First-principles data

When MoPAs (space group Cmc21) is calculated with HISS, the calculated band gap is 0.00 eV.